Compound  Symmetry  Theory  Result
RbLuO2  #166  HSE06  volume of the conventional unit cell (hexagonal axes) 196.6 Å³; number of atoms in the cell 12; volume per atom 16.38 Å³
Ge2Al2S5  #164  vdW-DF-C09  volume of the unit cell (Z = 1) 170.6 Å³
Ba3C4N2  #14  r2SCAN  cell volume V 356.4 Å³; number of atoms in the cell 18
YOs3B2  #191  r2SCAN  unit cell volume (6 atoms) 79.92 Å³
TlGaSeS  Fmmm  PET-OMAD-S (machine-learned potential)  unit cell volume 774.5 Å³; number of formula units Z 8
Ta5Rh  #12  r2SCAN+rVV10  volume of the conventional unit cell 204.5 Å³; number of atoms in the cell 12
lead disulfide  #136  LDA  unit cell volume (6 atoms) 156.6 Å³; volume per atom 26.10 Å³
SnPbGe6Te8  #8  PBEsol  cell volume V (Z = 2) 879.1 Å³; volume per atom 27.47 Å³
silver(II) chloride  #84  HSE06  unit-cell volume (Z = 4) 387.1 Å³
LiRu3Si2  #191  PET-OMat-S (machine-learned potential)  volume of the unit cell (Z = 1) 94.46 Å³; volume per atom 15.74 Å³
CsAlH4  F-43m  PBEsol  unit cell volume 475.2 Å³; number of formula units Z 4; volume per atom 19.80 Å³
Cd3NiAu2  #123  PET-OMat-S (machine-learned potential)  unit cell volume (6 atoms) 108.0 Å³; volume per atom 18.00 Å³